DFT results

Q: What does r2SCAN+rVV10 give for h-BN?
A: The absolute value of the nuclear quadrupole coupling constant of nitrogen is 0.066 MHz and the position of the highest-frequency peak in the nitrogen NQR spectrum is 0.049 MHz.